Simulation summary

Within HSE06 hybrid DFT, C14H18Cl2N6O6Pd (P-1) is found to have a calculated Eg^dir of 3.38 eV and a calculated energy gap including spin-orbit interaction of 3.27 eV.
The Y–vacancy complex (Y_Ti–v_O) in anatase titanium dioxide (I41/amd, No. 141) was studied in r2SCAN meta-GGA (remark: Y_Ti–v_O(+1) is lower with its parts further apart), where its association energy (Y_Ti (q = -1) + v_O (q = +2) → (Y_Ti–v_O) (q = +1), positive = bound) equals 0.25 eV.
Within r2SCAN+rVV10 shifted to the HSE06 gap, YAgSn2Se4 (P2/m, No. 10) is found to have a long-wavelength refractive index of 3.58, a high-frequency dielectric constant ε∞ of 12.8, a 589 nm refractive index of 4.88, a long-wavelength birefringence of 0.203, a birefringence at 589 nm of 0.404 and a lowest photon energy with direct absorption coefficient α_dir ≥ 1 μm⁻¹ of 1.50 eV.
A random alloy of Hf0.733Zr0.267S3 (P21/m) was studied in r2SCAN+rVV10, where its atomic volume equals 20.6 Å3/atom.
WZr3Si3Ge (Pm, No. 6) was studied in PET-OMat-S (machine-learned potential) (remark: without LO-TO splitting), where its highest phonon wavenumber at q = 0 (without LO–TO splitting) equals 397 cm^-1.
Within vdW-DF2, CdZnHg2STe3 (Amm2) (-2.4% biaxial strain in the (001) plane) is found to have a calculated bandgap of 0.00 eV.
Fe3Au8 (C2/m, No. 12) (with the lattice vectors of Fe3Pd8) was studied in DFT (PBEsol), where its incompressibility equals 311 GPa.
Within the study of a defect (r2SCAN, against HSE06's band edges), interstitial Br in Hg2Ge2AsP3 (C2, No. 5) is found to have a mid-gap defect formation energy in the most favourable chemical-potential limit of 3.03 eV and an interstitial formation energy at mid-gap (elemental reference) of 1.72 eV.
KBi5S8 (Cm) was studied in r2SCAN+rVV10, where its calculated Eg^dir equals 1.35 eV.
La2Zn5Ga3 (P-4m2, No. 115) was studied in PET-OMat-S (machine-learned potential), where its softest optical mode frequency at q = 0 (negative if unstable) equals 49.85 cm^-1.
Within r2SCAN+rVV10 with HSE06 band edges, BaBr2(100) on top of rhombohedral Al2O3(01-12), fit 2 is found to have a VBM of the film relative to the substrate of 0.529 eV and a CBM of the film relative to the substrate of -2.47 eV.
MgSc2SiSe6 (R-3, No. 148) was studied in r2SCAN meta-GGA, where its mass per unit volume equals 4.488 g/cc, its average distance from each atom to its closest neighbor equals 2.557 Å, its lattice parameter a equals 6.671 Å, its lattice parameter c equals 17.75 Å and its ⟨d⟩ from the Sc site to its 6 NNs equals 2.710 Å.